Task: estimate the HSE06 result for Al4 Mg1 O8 V1 (space group R3m).
Answer: magnitude of the largest V magnetic moment within atomic spheres 2.16 μB

Task: estimate the HSE06 result for Co(PF6)2 (space group P-1).
Answer: magnitude of the largest Co magnetic moment within atomic spheres 2.68 μB

Q: What does HSE06 give for Fe1 O10 P2 V2 (space group P2_1/c)?
A: The magnitude of the largest Fe magnetic moment within atomic spheres is 3.48 μB and the magnitude of the largest V magnetic moment within atomic spheres is 0.75 μB.

Q: What does HSE06 give for Li1 O8 U3 (space group Amm2)?
A: The magnitude of the largest U magnetic moment within atomic spheres is 0.89 μB.

Task: estimate the HSE06 result for Cl6 Cs1 I1 Mn1 (space group C2).
Answer: magnitude of the largest Mn magnetic moment within atomic spheres 3.70 μB, magnitude of the largest I magnetic moment within atomic spheres 0.32 μB and magnitude of the largest Cl magnetic moment within atomic spheres 0.11 μB

Q: What does HSE06 give for Ca1 F11 Ta2 (space group Ibam)?
A: The magnitude of the largest Ta magnetic moment within atomic spheres is 0.20 μB.

Q: What does HSE06 give for O8 Rb3 V3 (space group P-3m1)?
A: The magnitude of the largest V magnetic moment within atomic spheres is 1.53 μB.

Task: estimate the HSE06 result for Br12 Ca3 Cs4 Li1 (space group Im-3m).
Answer: magnitude of the largest Br magnetic moment within atomic spheres 0.11 μB

Q: What does HSE06 give for Y4NiMn3O12 (space group P-1)?
A: The magnitude of the largest Mn magnetic moment within atomic spheres is 3.33 μB and the magnitude of the largest Ni magnetic moment within atomic spheres is 1.68 μB.

Task: estimate the HSE06 result for B1 Mg1 O4 Ti1 (space group Pmc2_1).
Answer: magnitude of the largest Ti magnetic moment within atomic spheres 0.69 μB

Q: What does HSE06 give for Cl4 I2 Mn1 Rb2 (space group I4/mmm)?
A: The magnitude of the largest Mn magnetic moment within atomic spheres is 3.60 μB and the magnitude of the largest I magnetic moment within atomic spheres is 0.24 μB.

Task: estimate the HSE06 result for O6 Rh3 Sc1 (space group Cmmm).
Answer: magnitude of the largest Rh magnetic moment within atomic spheres 0.91 μB